Simulation summary

Within r2SCAN+rVV10, AgB₂AsO₆ [C2/c, no. 15] is found to have a conventional cell volume of 466.0 Å³ and a number of atoms in the cell of 40.

Mo₉Si [P1̄, no. 2] was studied in DFT-r2SCAN, where its conventional cell volume (Z = 2) equals 305.8 Å³.

Within DFT-PBE, Ga3AlSe6 [Cm] is found to have a conventional cell volume of 505.2 Å³ and a number of formula units Z of 2.

ZrZnK₂SeS₃ [Cm, no. 8] was studied in DFT-r2SCAN, where its conventional cell volume equals 388.3 Å³ and its number of atoms in the cell equals 16.

Zn₄PdPtScLa [Amm2, no. 38] was studied in PET-OMat-S (machine-learned potential), where its conventional cell volume equals 301.1 Å³, its number of atoms in the cell equals 16 and its volume per atom equals 18.82 Å³.

CoRuLaAs₂ [I4̄m2, no. 119] was studied in DFT-PBEsol, where its conventional cell volume equals 178.1 Å³ and its number of formula units Z equals 2.

Within DFT-r2SCAN, PdAl2 [Fm-3m] is found to have a conventional cell volume (12 atoms) of 205.7 Å³.

C2HgN2Se2 [P21/c] was studied in PET-MAD-S 1.6+D3(BJ) (machine-learned potential), where its conventional cell volume (14 atoms) equals 297.9 Å³.